Computed values

When RbMn3Sb5 in P6/mmm is calculated with r2SCAN+rVV10, the Bader partial charge averaged over Rb sites is 0.79 e, the Bader partial charge averaged over Mn sites is 0.38 e and the Bader partial charge averaged over Sb sites is -0.38 e.
When the magnesium hafnium nitride MgHf₅N₆ in C2/m, monoclinic is calculated with r²SCAN, the Bader partial charge averaged over Mg sites is 1.73 e, the Bader partial charge averaged over Hf sites is 2.09 e and the Bader partial charge averaged over N sites is -2.03 e.
We ran r²SCAN on the manganese phosphide Mn₄P₃ in C2/m, monoclinic and found that its Bader partial charge averaged over Mn sites is 0.81 e and its Bader partial charge averaged over P sites is -1.08 e.
We ran r²SCAN on CaAl2F8 in C2/c and found that its Bader partial charge averaged over Ca sites is 1.72 e, its Bader partial charge averaged over Al sites is 2.64 e and its Bader partial charge averaged over F sites is -0.87 e.